- Co3 Ni1 in #11: r²SCAN unit cell volume 84.80 Å³, number of formula units Z 2, volume per atom 10.60 Å³
- Zr2VMnGe2 in P-4m2: GGA-PBEsol (remark: doubtful) volume of the conventional unit cell 96.92 Å³, number of atoms in the cell 6, volume per atom 16.15 Å³
- C3 Mo2 Ti2 in #166: r2SCAN+D3(BJ) unit cell volume (hexagonal axes) 237.4 Å³, number of atoms in the cell 21
- Ag3 Cl10 Rb4 in #139: r2SCAN+rVV10 volume of the conventional unit cell 919.7 Å³, number of atoms in the cell 34
- Ge1 S1 Sn1 Te1 in #123: MACE-MPA-0 (machine-learned potential) unit-cell volume 106.0 Å³, number of formula units Z 1
- Cs1 Ir1 S2 in #160: HSE unit-cell volume (hexagonal axes, Z = 3) 267.5 Å³
- As1 B1 In1 N1 in #156: LDA unit cell volume 62.73 Å³, number of atoms in the cell 4
- Cu6 Hg1 In6 O14 Sr1 in #148: HSE volume of the unit cell (hexagonal axes) 1209 Å³, number of atoms in the cell 84